Computed values

Q: What does PBEsol+DMFT give for a (100) film of BaPdInSn2 (about 10 Å thick (on the ordered crystal's own axes), with Ga for the outermost In)?
A: The Sommerfeld parameter γ is 6.210 mJ/(mol K²).

Task: estimate the PBEsol+DMFT result for the (110) surface of MgNbCo2 in Fm-3m (8.4 Å film).
Answer: Sommerfeld parameter γ 12.348 mJ/(mol K²)

Task: estimate the PBEsol+DMFT result for Fe2AgIn3 in P4/mmm.
Answer: Sommerfeld parameter γ 51.912 mJ/(mol K²)

Q: What does PBEsol+DMFT give for FeHf3 in Cmcm, #63?
A: The Sommerfeld parameter γ is 10.200 mJ/(mol K²).

Task: estimate the PBEsol+DMFT result for Zr5TiC6 in C2/m, #12.
Answer: Sommerfeld parameter γ 3.89 mJ/(mol K²)

Q: What does PBEsol+DMFT give for B2 ZrCo in Pm-3m (remark: not the ground state)?
A: The Sommerfeld parameter γ is 9.706 mJ/(mol K²).

Task: estimate the PBEsol+DMFT result for Cu3Pt2Co2 in C2/m, #12.
Answer: Sommerfeld parameter γ 128.24 mJ/(mol K²)

Q: What does PBEsol+DMFT give for Mo2TaB2 in P4/mbm, #127?
A: The Sommerfeld parameter γ is 6.790 mJ/(mol K²).

Task: estimate the PBEsol+DMFT result for V2MgB6 in P6/mmm, #191.
Answer: Sommerfeld parameter γ 7.560 mJ/(mol K²)

Q: What does PBEsol+DMFT give for Cu7Co5 in Cmmm, #65?
A: The Sommerfeld parameter γ is 190.2 mJ/(mol K²).

Task: estimate the PBEsol+DMFT result for zinc-blende MnN in F-43m.
Answer: Sommerfeld parameter γ 11.100 mJ/(mol K²)

Q: What does PBEsol+DMFT give for Co4AgNb in F-43m, #216?
A: The Sommerfeld parameter γ is 44.556 mJ/(mol K²).

Task: estimate the PBEsol+DMFT result for ordered W0.25Mo0.75 in C2/m, #12.
Answer: Sommerfeld parameter γ 1.374 mJ/(mol K²)

Task: estimate the PBEsol+DMFT result for Pt2Co5 in C2/m, #12.
Answer: Sommerfeld parameter γ 132.86 mJ/(mol K²)

Q: What does PBEsol+DMFT give for Sn2VS3Te2Se in Cm, #8?
A: The Sommerfeld parameter γ is 36.711 mJ/(mol K²).

Task: estimate the PBEsol+DMFT result for Ni2CdSi2 in I4/mmm, #139.
Answer: Sommerfeld parameter γ 5.950 mJ/(mol K²)